Q: What does r²SCAN + spin-orbit coupling give for electrons as charge carriers in Ag3SiF7 [Cm]?
A: The thermoelectric power at room temperature and a carrier density of 1e+18 cm⁻³ is -430 μV K⁻¹, the thermoelectric power at room temperature and a carrier density of 1e+19 cm⁻³ is -238 μV K⁻¹ and the thermoelectric power at room temperature and a carrier density of 1e+20 cm⁻³ is -82 μV K⁻¹.

Q: What does r²SCAN + spin-orbit coupling give for electrons as charge carriers in stannite-type CZTSe (remark: The undoped crystal's own electrons and holes change the coefficient by 10 μV/K or more up to 10¹⁸ per cm³ at 300 K, up to 10¹⁹ at 600 K and up to 10²⁰ at 900 K, and the second set's often at heavier doping and lower temperature too. Those values hang on the gap, and on giving electrons and holes the same relaxation time. r2SCAN usually makes a gap too narrow. HSE06 gives these bands a gap of 0.57 eV)?
A: The thermoelectric power at room temperature and a carrier density of 1e+18 cm⁻³ is -78 μV K⁻¹, the thermoelectric power at room temperature and a carrier density of 1e+19 cm⁻³ is -81 μV K⁻¹ and the thermoelectric power at room temperature and a carrier density of 1e+20 cm⁻³ is -63 μV K⁻¹.

Q: What does r²SCAN + spin-orbit coupling give for holes in TbCl2F [C2/c]?
A: The thermoelectric power at room temperature and a carrier density of 1e+18 cm⁻³ is 706 μV K⁻¹, the thermoelectric power at room temperature and a carrier density of 1e+19 cm⁻³ is 508 μV K⁻¹, the thermoelectric power at room temperature and a carrier density of 1e+20 cm⁻³ is 312 μV K⁻¹ and the thermoelectric power at room temperature and a carrier density of 1e+21 cm⁻³ is 130 μV K⁻¹.

Task: estimate the r²SCAN + spin-orbit coupling result for electrons as charge carriers in Be2GeSiN4 [I-4].
Answer: thermoelectric power at room temperature and a carrier density of 1e+18 cm⁻³ -434 μV K⁻¹, thermoelectric power at room temperature and a carrier density of 1e+19 cm⁻³ -244 μV K⁻¹, thermoelectric power at room temperature and a carrier density of 1e+20 cm⁻³ -97 μV K⁻¹ and thermoelectric power at room temperature and a carrier density of 1e+21 cm⁻³ -26 μV K⁻¹

Task: estimate the r²SCAN + spin-orbit coupling result for holes in the valence band of LaAlB2O6 [R-3].
Answer: thermoelectric power at room temperature and a carrier density of 1e+18 cm⁻³ 800 μV K⁻¹, thermoelectric power at room temperature and a carrier density of 1e+19 cm⁻³ 602 μV K⁻¹, thermoelectric power at room temperature and a carrier density of 1e+20 cm⁻³ 404 μV K⁻¹ and thermoelectric power at room temperature and a carrier density of 1e+21 cm⁻³ 209 μV K⁻¹

Task: estimate the r²SCAN + spin-orbit coupling result for holes in the valence band of monoclinic silver antimony sulfide [C2/c].
Answer: thermoelectric power at room temperature and a carrier density of 1e+18 cm⁻³ 644 μV K⁻¹, thermoelectric power at room temperature and a carrier density of 1e+19 cm⁻³ 446 μV K⁻¹, thermoelectric power at room temperature and a carrier density of 1e+20 cm⁻³ 258 μV K⁻¹ and thermoelectric power at room temperature and a carrier density of 1e+21 cm⁻³ 103 μV K⁻¹

Q: What does r²SCAN + spin-orbit coupling give for holes in the valence band of In2Te2S [C2/m]?
A: The thermoelectric power at room temperature and a carrier density of 1e+18 cm⁻³ is 491 μV K⁻¹, the thermoelectric power at room temperature and a carrier density of 1e+19 cm⁻³ is 297 μV K⁻¹, the thermoelectric power at room temperature and a carrier density of 1e+20 cm⁻³ is 128 μV K⁻¹ and the thermoelectric power at room temperature and a carrier density of 1e+21 cm⁻³ is 29 μV K⁻¹.

Task: estimate the r²SCAN + spin-orbit coupling result for electrons as charge carriers in shandite SnInCo3S2 (remark: The undoped crystal's own electrons and holes change the coefficient by 10 μV/K or more up to 10¹⁹ per cm³ at 300 K, up to 10²⁰ at 600 K and up to 10²¹ at 900 K, and the second set's often at heavier doping and lower temperature too. Those values, of which some even have their sign reversed, hang on the gap, and on giving electrons and holes the same relaxation time. r2SCAN usually makes a gap too narrow. HSE06 gives these bands a gap of 0.62 eV).
Answer: thermoelectric power at room temperature and a carrier density of 1e+18 cm⁻³ 17 μV K⁻¹, thermoelectric power at room temperature and a carrier density of 1e+19 cm⁻³ -473 μV K⁻¹, thermoelectric power at room temperature and a carrier density of 1e+20 cm⁻³ -368 μV K⁻¹ and thermoelectric power at room temperature and a carrier density of 1e+21 cm⁻³ -180 μV K⁻¹

Task: estimate the r²SCAN + spin-orbit coupling result for holes in the valence band of BeZnS2 [Pmn2_1].
Answer: thermoelectric power at room temperature and a carrier density of 1e+18 cm⁻³ 548 μV K⁻¹, thermoelectric power at room temperature and a carrier density of 1e+19 cm⁻³ 350 μV K⁻¹, thermoelectric power at room temperature and a carrier density of 1e+20 cm⁻³ 154 μV K⁻¹ and thermoelectric power at room temperature and a carrier density of 1e+21 cm⁻³ 38 μV K⁻¹

Task: estimate the r²SCAN + spin-orbit coupling result for holes in the valence band of pyrochlore lanthanum hafnate [Fd-3m].
Answer: thermoelectric power at room temperature and a carrier density of 1e+18 cm⁻³ 568 μV K⁻¹, thermoelectric power at room temperature and a carrier density of 1e+19 cm⁻³ 372 μV K⁻¹, thermoelectric power at room temperature and a carrier density of 1e+20 cm⁻³ 195 μV K⁻¹ and thermoelectric power at room temperature and a carrier density of 1e+21 cm⁻³ 112 μV K⁻¹

Task: estimate the r²SCAN + spin-orbit coupling result for electrons as charge carriers in Sc2CaS4 [Pnma].
Answer: thermoelectric power at room temperature and a carrier density of 1e+18 cm⁻³ -469 μV K⁻¹, thermoelectric power at room temperature and a carrier density of 1e+19 cm⁻³ -274 μV K⁻¹, thermoelectric power at room temperature and a carrier density of 1e+20 cm⁻³ -107 μV K⁻¹ and thermoelectric power at room temperature and a carrier density of 1e+21 cm⁻³ -41 μV K⁻¹

Task: estimate the HSE06 + spin-orbit coupling result for electrons as charge carriers in BeY2O4 [Pnma].
Answer: thermoelectric power at room temperature and a carrier density of 1e+18 cm⁻³ -410 μV K⁻¹, thermoelectric power at room temperature and a carrier density of 1e+19 cm⁻³ -219 μV K⁻¹ and thermoelectric power at room temperature and a carrier density of 1e+20 cm⁻³ -72 μV K⁻¹

Task: estimate the HSE06 + spin-orbit coupling result for electrons as charge carriers in Mg2CaP2 [P-3m1].
Answer: thermoelectric power at room temperature and a carrier density of 1e+18 cm⁻³ -545 μV K⁻¹, thermoelectric power at room temperature and a carrier density of 1e+19 cm⁻³ -348 μV K⁻¹, thermoelectric power at room temperature and a carrier density of 1e+20 cm⁻³ -164 μV K⁻¹ and thermoelectric power at room temperature and a carrier density of 1e+21 cm⁻³ -41 μV K⁻¹

Q: What does r²SCAN + spin-orbit coupling give for electrons as charge carriers in ZrTeO5 [C2/c]?
A: The thermoelectric power at room temperature and a carrier density of 1e+18 cm⁻³ is -427 μV K⁻¹, the thermoelectric power at room temperature and a carrier density of 1e+19 cm⁻³ is -235 μV K⁻¹ and the thermoelectric power at room temperature and a carrier density of 1e+20 cm⁻³ is -82 μV K⁻¹.

Q: What does r²SCAN + spin-orbit coupling give for electrons in Cu2CdGeTeSe3 [Cm] (remark: The undoped crystal's own electrons and holes change the coefficient by 10 μV/K or more up to 10¹⁸ per cm³ at 600 K and up to 10¹⁹ at 900 K, and the second set's often at heavier doping and lower temperature too. Those values hang on the gap, and on giving electrons and holes the same relaxation time. r2SCAN usually makes a gap too narrow. HSE06 gives these bands a gap of 0.72 eV)?
A: The thermoelectric power at room temperature and a carrier density of 1e+18 cm⁻³ is -130 μV K⁻¹, the thermoelectric power at room temperature and a carrier density of 1e+19 cm⁻³ is -76 μV K⁻¹ and the thermoelectric power at room temperature and a carrier density of 1e+20 cm⁻³ is -47 μV K⁻¹.

Q: What does r²SCAN + spin-orbit coupling give for holes in the valence band of CaSrAs2 [P-62m] (remark: The undoped crystal's own electrons and holes change the coefficient by 10 μV/K or more up to 10¹⁸ per cm³ at 300 K, up to 10¹⁹ at 600 K and up to 10²⁰ at 900 K, and the second set's often at heavier doping and lower temperature too. Those values, of which some even have their sign reversed, hang on the gap, and on giving electrons and holes the same relaxation time. r2SCAN usually makes a gap too narrow. HSE06 gives these bands a gap of 0.57 eV)?
A: The thermoelectric power at room temperature and a carrier density of 1e+18 cm⁻³ is 358 μV K⁻¹, the thermoelectric power at room temperature and a carrier density of 1e+19 cm⁻³ is 224 μV K⁻¹, the thermoelectric power at room temperature and a carrier density of 1e+20 cm⁻³ is 83 μV K⁻¹ and the thermoelectric power at room temperature and a carrier density of 1e+21 cm⁻³ is 31 μV K⁻¹.

Q: What does r²SCAN + spin-orbit coupling give for electrons as charge carriers in Bi2Zn2Ba2O [P6_3/mmc] (remark: The undoped crystal's own electrons and holes change the coefficient by 10 μV/K or more up to 10¹⁸ per cm³ at 300 K, up to 10¹⁹ at 600 K and up to 10¹⁹ at 900 K, and the second set's often at heavier doping and lower temperature too. Those values hang on the gap, and on giving electrons and holes the same relaxation time. r2SCAN can close a real gap)?
A: The thermoelectric power at room temperature and a carrier density of 1e+18 cm⁻³ is -148 μV K⁻¹, the thermoelectric power at room temperature and a carrier density of 1e+19 cm⁻³ is -97 μV K⁻¹ and the thermoelectric power at room temperature and a carrier density of 1e+20 cm⁻³ is -76 μV K⁻¹.

Task: estimate the r²SCAN + spin-orbit coupling result for holes in the valence band of BiYTeO6 [P-31c].
Answer: thermoelectric power at room temperature and a carrier density of 1e+18 cm⁻³ 424 μV K⁻¹, thermoelectric power at room temperature and a carrier density of 1e+19 cm⁻³ 231 μV K⁻¹, thermoelectric power at room temperature and a carrier density of 1e+20 cm⁻³ 77 μV K⁻¹ and thermoelectric power at room temperature and a carrier density of 1e+21 cm⁻³ 40 μV K⁻¹

Task: estimate the HSE06 + spin-orbit coupling result for holes in the valence band of In4Sc2O9 [P-3c1].
Answer: thermoelectric power at room temperature and a carrier density of 1e+18 cm⁻³ 631 μV K⁻¹, thermoelectric power at room temperature and a carrier density of 1e+19 cm⁻³ 434 μV K⁻¹, thermoelectric power at room temperature and a carrier density of 1e+20 cm⁻³ 246 μV K⁻¹ and thermoelectric power at room temperature and a carrier density of 1e+21 cm⁻³ 113 μV K⁻¹

Task: estimate the HSE06 + spin-orbit coupling result for electrons as charge carriers in In2S5 [Cc].
Answer: thermoelectric power at room temperature and a carrier density of 1e+18 cm⁻³ -353 μV K⁻¹, thermoelectric power at room temperature and a carrier density of 1e+19 cm⁻³ -168 μV K⁻¹ and thermoelectric power at room temperature and a carrier density of 1e+20 cm⁻³ -49 μV K⁻¹

Task: estimate the HSE06 + spin-orbit coupling result for holes in the valence band of RhTeCl [C2/m].
Answer: thermoelectric power at room temperature and a carrier density of 1e+18 cm⁻³ 609 μV K⁻¹, thermoelectric power at room temperature and a carrier density of 1e+19 cm⁻³ 411 μV K⁻¹, thermoelectric power at room temperature and a carrier density of 1e+20 cm⁻³ 221 μV K⁻¹ and thermoelectric power at room temperature and a carrier density of 1e+21 cm⁻³ 99 μV K⁻¹

Q: What does r²SCAN + spin-orbit coupling give for holes in the valence band of AuGe2S2 [C2/m] (remark: The undoped crystal's own electrons and holes change the coefficient by 10 μV/K or more up to 10²¹ per cm³ at 300 K, up to 10²¹ at 600 K and up to 10²¹ at 900 K, and the second set's often at heavier doping and lower temperature too. Those values hang on the overlap, and on giving electrons and holes the same relaxation time. r2SCAN can close a real gap. HSE06 gives these bands no gap)?
A: The thermoelectric power at room temperature and a carrier density of 1e+18 cm⁻³ is 20 μV K⁻¹, the thermoelectric power at room temperature and a carrier density of 1e+19 cm⁻³ is 20 μV K⁻¹, the thermoelectric power at room temperature and a carrier density of 1e+20 cm⁻³ is 20 μV K⁻¹ and the thermoelectric power at room temperature and a carrier density of 1e+21 cm⁻³ is 12 μV K⁻¹.

Task: estimate the r²SCAN + spin-orbit coupling result for holes in the valence band of Al2SbAs [P-4m2] (remark: The undoped crystal's own electrons and holes change the coefficient by 10 μV/K or more up to 10¹⁸ per cm³ at 900 K, and the second set's often at heavier doping and lower temperature too. Those values hang on the gap, and on giving electrons and holes the same relaxation time. r2SCAN usually makes a gap too narrow. HSE06 gives these bands a gap of 1.14 eV).
Answer: thermoelectric power at room temperature and a carrier density of 1e+18 cm⁻³ 374 μV K⁻¹, thermoelectric power at room temperature and a carrier density of 1e+19 cm⁻³ 204 μV K⁻¹, thermoelectric power at room temperature and a carrier density of 1e+20 cm⁻³ 105 μV K⁻¹ and thermoelectric power at room temperature and a carrier density of 1e+21 cm⁻³ 37 μV K⁻¹

Q: What does HSE06 + spin-orbit coupling give for electrons as charge carriers in cesium carbonate [Pnma]?
A: The thermoelectric power at room temperature and a carrier density of 1e+18 cm⁻³ is -419 μV K⁻¹, the thermoelectric power at room temperature and a carrier density of 1e+19 cm⁻³ is -228 μV K⁻¹ and the thermoelectric power at room temperature and a carrier density of 1e+20 cm⁻³ is -77 μV K⁻¹.

Q: What does r²SCAN + spin-orbit coupling give for electrons as charge carriers in scheelite-type praseodymium arsenate?
A: The thermoelectric power at room temperature and a carrier density of 1e+18 cm⁻³ is -551 μV K⁻¹, the thermoelectric power at room temperature and a carrier density of 1e+19 cm⁻³ is -366 μV K⁻¹, the thermoelectric power at room temperature and a carrier density of 1e+20 cm⁻³ is -226 μV K⁻¹ and the thermoelectric power at room temperature and a carrier density of 1e+21 cm⁻³ is -99 μV K⁻¹.

Task: estimate the r²SCAN + spin-orbit coupling result for electrons as charge carriers in Ga2MgBa2P4 [C2/m] (remark: The undoped crystal's own electrons and holes change the coefficient by 10 μV/K or more up to 10¹⁸ per cm³ at 600 K and up to 10¹⁹ at 900 K, and the second set's often at heavier doping and lower temperature too. Those values hang on the gap, and on giving electrons and holes the same relaxation time. r2SCAN usually makes a gap too narrow. HSE06 gives these bands a gap of 0.91 eV).
Answer: thermoelectric power at room temperature and a carrier density of 1e+18 cm⁻³ -538 μV K⁻¹, thermoelectric power at room temperature and a carrier density of 1e+19 cm⁻³ -346 μV K⁻¹, thermoelectric power at room temperature and a carrier density of 1e+20 cm⁻³ -175 μV K⁻¹ and thermoelectric power at room temperature and a carrier density of 1e+21 cm⁻³ -22 μV K⁻¹

Task: estimate the HSE06 + spin-orbit coupling result for electrons as charge carriers in Hg2SeS [I-42d].
Answer: thermoelectric power at room temperature and a carrier density of 1e+18 cm⁻³ -73 μV K⁻¹ and thermoelectric power at room temperature and a carrier density of 1e+19 cm⁻³ -35 μV K⁻¹

Q: What does r²SCAN + spin-orbit coupling give for holes in the valence band of Hg3MgSe4 [P-43m] (remark: The undoped crystal's own electrons and holes change the coefficient by 10 μV/K or more up to 10¹⁸ per cm³ at 300 K, up to 10¹⁹ at 600 K and up to 10²⁰ at 900 K, and the second set's often at heavier doping and lower temperature too. Those values, of which some even have their sign reversed, hang on the gap, and on giving electrons and holes the same relaxation time. r2SCAN usually makes a gap too narrow. HSE06 gives these bands a gap of 0.65 eV)?
A: The thermoelectric power at room temperature and a carrier density of 1e+18 cm⁻³ is 503 μV K⁻¹, the thermoelectric power at room temperature and a carrier density of 1e+19 cm⁻³ is 327 μV K⁻¹, the thermoelectric power at room temperature and a carrier density of 1e+20 cm⁻³ is 150 μV K⁻¹ and the thermoelectric power at room temperature and a carrier density of 1e+21 cm⁻³ is 57 μV K⁻¹.

Q: What does r²SCAN + spin-orbit coupling give for holes in the valence band of SnHgCuAgTe4 [I-4] (remark: The undoped crystal's own electrons and holes change the coefficient by 10 μV/K or more up to 10²⁰ per cm³ at 300 K, up to 10²⁰ at 600 K and up to 10²⁰ at 900 K, and the second set's often at heavier doping and lower temperature too. Those values, of which some even have their sign reversed, hang on the overlap, and on giving electrons and holes the same relaxation time. r2SCAN can close a real gap. HSE06 gives these bands a gap of 0.11 eV)?
A: The thermoelectric power at room temperature and a carrier density of 1e+18 cm⁻³ is -11 μV K⁻¹, the thermoelectric power at room temperature and a carrier density of 1e+19 cm⁻³ is -6 μV K⁻¹, the thermoelectric power at room temperature and a carrier density of 1e+20 cm⁻³ is 29 μV K⁻¹ and the thermoelectric power at room temperature and a carrier density of 1e+21 cm⁻³ is 34 μV K⁻¹.

Task: estimate the r²SCAN + spin-orbit coupling result for electrons as charge carriers in Rb2H3PO8Se [Pc].
Answer: thermoelectric power at room temperature and a carrier density of 1e+18 cm⁻³ -442 μV K⁻¹, thermoelectric power at room temperature and a carrier density of 1e+19 cm⁻³ -248 μV K⁻¹, thermoelectric power at room temperature and a carrier density of 1e+20 cm⁻³ -90 μV K⁻¹ and thermoelectric power at room temperature and a carrier density of 1e+21 cm⁻³ -19 μV K⁻¹

Task: estimate the HSE06 + spin-orbit coupling result for holes in Pt2S3 [R-3m].
Answer: thermoelectric power at room temperature and a carrier density of 1e+18 cm⁻³ 5 μV K⁻¹, thermoelectric power at room temperature and a carrier density of 1e+19 cm⁻³ 5 μV K⁻¹, thermoelectric power at room temperature and a carrier density of 1e+20 cm⁻³ 5 μV K⁻¹ and thermoelectric power at room temperature and a carrier density of 1e+21 cm⁻³ 4 μV K⁻¹

Q: What does HSE06 + spin-orbit coupling give for electrons as charge carriers in ZnMgSi2P4 [I-4]?
A: The thermoelectric power at room temperature and a carrier density of 1e+18 cm⁻³ is -358 μV K⁻¹, the thermoelectric power at room temperature and a carrier density of 1e+19 cm⁻³ is -172 μV K⁻¹ and the thermoelectric power at room temperature and a carrier density of 1e+20 cm⁻³ is -63 μV K⁻¹.